{"formula": "MgAgSe2O6", "sg": "C2/m", "xc": "SevenNet-l3i5 (machine-learned potential)", "K_0 [GPa]": 39}
{"formula": "LaRhGa4", "sg": "Cmcm", "xc": "r2SCAN meta-GGA", "interband imaginary permittivity ε″ at 0.5 eV": 57, "interband imaginary permittivity ε″ at 0.75 eV": 59, "interband imaginary permittivity ε″ at 1 eV": 46, "interband imaginary permittivity ε″ at 1.25 eV": 38, "interband imaginary permittivity ε″ at 1.5 eV": 32, "interband imaginary permittivity ε″ at 2 eV": 22}
{"formula": "Be2SbI", "sg": "I-42d, No. 122", "case": "(112) surface plane", "xc": "r²SCAN+rVV10", "surface energy γ [J m-2]": 0.52}
{"formula": "Y2SiP4O15", "sg": "P21212, No. 18", "xc": "r2SCAN meta-GGA", "pressure coefficient of the band gap dE_g/dP [meV/GPa]": 54.0, "computed band gap volume deformation potential [eV]": -2.53, "K [GPa]": 46.9}
{"formula": "Pt5PdSe12", "sg": "C2/m", "case": "neutral Pt vacancy (site 2 of 3), 36-atom cell", "xc": "r²SCAN+D3(BJ)", "remark": "doubtful: the average over energy may be far from the value at the Fermi level itself, and can even change the other way", "electronic DOS in a window of about ±0.4 eV centered on the Fermi energy [states/eV per atom]": 0.184}
{"formula": "quadruple perovskite Sn4Cu3SrO12", "xc": "r2SCAN meta-GGA", "shear modulus G [GPa]": 98.0, "modulus of elasticity [GPa]": 252, "Poisson coefficient": 0.29, "theoretical density [g/cc]": 6.89, "K [GPa]": 199, "universal anisotropy": 0.10}
{"formula": "GaCu32Li16Ge3Si12", "sg": "I4mm, No. 107", "xc": "r2SCAN meta-GGA", "principal plasma energy ratio ħω_p,mid/ħω_p,max": 0.96, "α_sol (flat surface) [%]": 33, "light transmittance τ_v of a layer of thickness 10 nm under daylight illumination [%]": 53, "plasmonic quality factor −ε_1/ε_2 at 633 nm": 0.77, "power reflection coefficient at 633 nm [%]": 54, "633 nm reflectivity contrast between light polarizations [points]": 2}
{"formula": "Sb2Se2Te", "sg": "R3m, No. 160", "case": "Re(Sb) (next to 6 Se), 7.14% Re-doped", "xc": "DFT (PBEsol)", "net spin magnetic moment per cell [μB]": 2, "maximum atom-resolved spin moment [μB]": 1.407}